{"formula": "In₂CrF₆", "sg": "P1̄, triclinic", "xc": "r²SCAN+U", "elastic stiffness constant C11 [GPa]": 63.0, "elastic stiffness constant C12 [GPa]": 33.4, "elastic stiffness constant C13 [GPa]": 25.7, "elastic stiffness constant C22 [GPa]": 61.0, "elastic stiffness constant C23 [GPa]": 14.1, "elastic stiffness constant C33 [GPa]": 50.6}
{"formula": "Mo₂AlC", "sg": "R3m, rhombohedral", "case": "(112̄0) surface plane, 6.0 Å film", "xc": "hybrid DFT (HSE06)", "remark": "doubtful: it includes the strain energy of another functional's geometry", "E_surf [J m-2]": 2.72}
{"formula": "AlSiTe", "sg": "R3̄m, rhombohedral", "case": "at 300 K", "xc": "r²SCAN+rVV10", "median group velocity of heat-carrying phonons along the direction of lowest thermal conductivity [km/s]": 0.79, "τ_median of heat carriers along the axis of smallest κ [ps]": 86}
{"formula": "Ac₆CmO₁₂", "sg": "R3̄, rhombohedral", "xc": "DFT (r2SCAN)", "distance to the convex hull [meV/atom]": 8, "atomization energy per atom [eV per atom]": 6.46, "mass density [g/cm3]": 8.62, "net magnetic moment [μB per formula unit]": 4, "E_form (SOC) [eV per atom]": -3.378}